DFT results

[r²SCAN] B31 nickel monosilicide: rms vibrational amplitude of nickel along a single axis at T = 0 K = 0.039 Å, rms vibrational amplitude of silicon along a single axis at T = 0 K = 0.047 Å
[r²SCAN] tetragonal SrAgTeF (P4/nmm, no. 129): rms vibrational amplitude of silver along a single axis at T = 0 K = 0.052 Å, rms vibrational amplitude of strontium along a single axis at T = 0 K = 0.044 Å, rms vibrational amplitude of tellurium along a single axis at T = 0 K = 0.040 Å, rms vibrational amplitude of fluorine along a single axis at T = 0 K = 0.065 Å
[r²SCAN] orthorhombic Mn-Pd compound MnPd2 (Pnma, no. 62): rms vibrational amplitude of manganese along a single axis at T = 0 K = 0.044 Å, rms vibrational amplitude of palladium along a single axis at T = 0 K = 0.036 Å
[r²SCAN] monoclinic OsSbS (P21/c, no. 14): rms vibrational amplitude of osmium along a single axis at T = 0 K = 0.025 Å, rms vibrational amplitude of antimony along a single axis at T = 0 K = 0.030 Å, rms vibrational amplitude of sulfur along a single axis at T = 0 K = 0.041 Å